Computed values

## NiPt2 (Pm)
r2SCAN results
net magnetic moment: 1.58 μB/formula unit

## NaNdSe2 (R-3m)
r²SCAN+rVV10 results
remark: 4f moments left out
net magnetic moment: 0.00 μB/formula unit

## LiMn6Si6 (P6/mmm)
r2SCAN results
net magnetic moment: 13.5 μB/formula unit

## CoNi3 (P4/mmm)
WC results
net magnetic moment: 3.64 μB/formula unit

## VPtTe4 (P2/m)
LDA results
remark: other calculations of this phase find no net moment
net magnetic moment: 1.58 μB/formula unit

## NiZn3 (I4/mmm)
r2SCAN results
net magnetic moment: 0.00 μB/formula unit

## MnCo5Sb (P4/mmm)
WC results
remark: doubtful: the cells may be in different spin or electronic states, so their differences needn't come from the stated change
net magnetic moment: 0.00 μB/formula unit

## BeGaBO4 (I-4)
r2SCAN results
net magnetic moment: 0.00 μB/formula unit

## GeV2F12 (R-3)
r²SCAN+U+rVV10 results
remark: the magnetic order is undecided
net magnetic moment: 2.00 μB/formula unit

## ScTcN2 (Pnma)
r2SCAN results
net magnetic moment: 0.00 μB/formula unit

## RbTaS3 (Pna21)
r²SCAN+rVV10 results
net magnetic moment: 0.00 μB/formula unit

## gamma-yttrium pyrosilicate (P21/c)
r2SCAN results
net magnetic moment: 0.00 μB/formula unit

## Ca2LaTaO6 (P21)
r2SCAN results
net magnetic moment: 0.00 μB/formula unit

## CoPtCu6 (P-6m2)
PBEsol results
remark: another spin order may be lower
net magnetic moment: 1.43 μB/formula unit

## ScAlSi (P-62m)
r2SCAN results
net magnetic moment: 0.00 μB/formula unit

## Sc2NiZn (P63cm)
PBE results
net magnetic moment: 0.00 μB/formula unit

## Li2Ge2Te3 (R-3m)
r2SCAN results
net magnetic moment: 0.00 μB/formula unit

## TaWCoPb (P4/nmm)
r2SCAN results
remark: the magnetic order is undecided
net magnetic moment: 0.00 μB/formula unit

## CoPdB (Ima2)
PBE results
remark: another spin order may be lower
net magnetic moment: 0.80 μB/formula unit

## YAlS3 (C2/c)
r²SCAN+rVV10 results
net magnetic moment: 0.00 μB/formula unit

## ScZrNiSi4Te2 (Cmmm)
r2SCAN results
net magnetic moment: 0.00 μB/formula unit

## SrPtSi3 (I4mm)
r2SCAN results
net magnetic moment: 0.00 μB/formula unit

## SrMg9Al3 (C2/m)
PBEsol results
net magnetic moment: 0.00 μB/formula unit

## Cr2Ge2O7 (C2/m)
PBE+U results
net magnetic moment: 0.00 μB/formula unit